Computed values

r2SCAN predicts that NaYC3 in Pmmn has a first-step mass gain due to Mg uptake of 241.6 %.